DFT results

When MgCdGe2P4 in I-4 is calculated with r²SCAN, the heat of formation is -0.29 eV/atom.

When NaAm(CO3)2 in Pmc21 is calculated with r²SCAN, the heat of formation is -2.14 eV/atom.